Computed values

[r2SCAN] GaPt2Sc2 in No. 15: absolute value of eQV_zz/h at the gallium nucleus = 18.9 MHz, highest zero-field quadrupole resonance frequency of the Ga nuclei = 9.44 MHz
[r2SCAN+rVV10] K3H2Cl in No. 164: absolute value of eQV_zz/h at the chlorine nucleus = 2.73 MHz, highest zero-field quadrupole resonance frequency of the Cl nuclei = 1.37 MHz
[r2SCAN] CsRb2PdF5 in P4/mbm: absolute value of eQV_zz/h at the rubidium nucleus = 16.4 MHz, highest zero-field quadrupole resonance frequency of the Rb nuclei = 8.42 MHz
[r2SCAN] Ti2MnRh9 in P4/mmm: absolute value of eQV_zz/h at the manganese nucleus = 6.02 MHz, highest zero-field quadrupole resonance frequency of the Mn nuclei = 1.65 MHz
[r2SCAN] ZnNi6Zr2 in No. 164: absolute value of eQV_zz/h at the nickel nucleus = 12.4 MHz, highest zero-field quadrupole resonance frequency of the Ni nuclei = 6.54 MHz, EFG Vzz (Zn) = -4.04 ×10²¹ V/m², zinc electric field gradient (EFG) asymmetry parameter = 0.00, absolute value of eQV_zz/h at the zinc nucleus = 11.9 MHz, highest zero-field quadrupole resonance frequency of the Zn nuclei = 3.58 MHz
[r2SCAN+U] TiO in No. 187: absolute value of eQV_zz/h at the oxygen nucleus = 0.447 MHz, highest zero-field quadrupole resonance frequency of the O nuclei = 0.134 MHz
[r2SCAN] Sr2ScInS5 in Cmc21: absolute value of eQV_zz/h at the indium nucleus = 252 MHz, highest zero-field quadrupole resonance frequency of the In nuclei = 40.0 MHz
[r2SCAN] SrRuRhGe2 in I-4m2: absolute value of eQV_zz/h at the ruthenium nucleus = 19.5 MHz, highest zero-field quadrupole resonance frequency of the Ru nuclei = 5.86 MHz, EFG Vzz (Rh) = 3.27 ×10²¹ V/m², rhodium electric field gradient (EFG) asymmetry parameter = 0.00, EFG Vzz (Ge) = 8.11 ×10²¹ V/m², germanium electric field gradient (EFG) asymmetry parameter = 0.52
[r2SCAN] GaNi6Ca12 in No. 204: absolute value of eQV_zz/h at the nickel nucleus = 7.34 MHz, highest zero-field quadrupole resonance frequency of the Ni nuclei = 3.74 MHz, EFG Vzz (Ga) = 0.00 ×10²¹ V/m²
[r2SCAN+rVV10] NpHIBr in No. 160: absolute value of eQV_zz/h at the iodine nucleus = 143 MHz, highest zero-field quadrupole resonance frequency of the I nuclei = 42.8 MHz, EFG Vzz (Br) = 3.39 ×10²¹ V/m², bromine electric field gradient (EFG) asymmetry parameter = 0.02, absolute value of eQV_zz/h at the bromine nucleus = 25.3 MHz, highest zero-field quadrupole resonance frequency of the Br nuclei = 12.6 MHz
[r2SCAN] CuMnZr4 in No. 124: absolute value of eQV_zz/h at the manganese nucleus = 9.73 MHz, highest zero-field quadrupole resonance frequency of the Mn nuclei = 2.92 MHz, EFG Vzz (Cu) = 1.49 ×10²¹ V/m², copper electric field gradient (EFG) asymmetry parameter = 0.00, absolute value of eQV_zz/h at the copper nucleus = 7.92 MHz, highest zero-field quadrupole resonance frequency of the Cu nuclei = 3.96 MHz
[r2SCAN] Mg2K2RbF7 in No. 139: absolute value of eQV_zz/h at the potassium nucleus = 1.25 MHz, highest zero-field quadrupole resonance frequency of the K nuclei = 0.625 MHz, EFG Vzz (Mg) = -0.115 ×10²¹ V/m², magnesium electric field gradient (EFG) asymmetry parameter = 0.00, absolute value of eQV_zz/h at the magnesium nucleus = 0.552 MHz, highest zero-field quadrupole resonance frequency of the Mg nuclei = 0.166 MHz
[r2SCAN] SrPt2ZnIn in I-4m2: absolute value of eQV_zz/h at the zinc nucleus = 2.38 MHz, highest zero-field quadrupole resonance frequency of the Zn nuclei = 0.715 MHz, EFG Vzz (In) = -1.20 ×10²¹ V/m², indium electric field gradient (EFG) asymmetry parameter = 0.00, absolute value of eQV_zz/h at the indium nucleus = 22.4 MHz, highest zero-field quadrupole resonance frequency of the In nuclei = 3.73 MHz
[r2SCAN] LiLaMg11 in C2/m: absolute value of eQV_zz/h at the lanthanum nucleus = 18.0 MHz, highest zero-field quadrupole resonance frequency of the La nuclei = 3.83 MHz
[r2SCAN] HfOS in No. 198: absolute value of eQV_zz/h at the oxygen nucleus = 1.60 MHz, highest zero-field quadrupole resonance frequency of the O nuclei = 0.479 MHz, EFG Vzz (S) = -1.93 ×10²¹ V/m², sulfur electric field gradient (EFG) asymmetry parameter = 0.00, absolute value of eQV_zz/h at the sulfur nucleus = 3.23 MHz, highest zero-field quadrupole resonance frequency of the S nuclei = 1.62 MHz
[r2SCAN] AlVPt2 in No. 123: absolute value of eQV_zz/h at the aluminum nucleus = 0.846 MHz, highest zero-field quadrupole resonance frequency of the Al nuclei = 0.254 MHz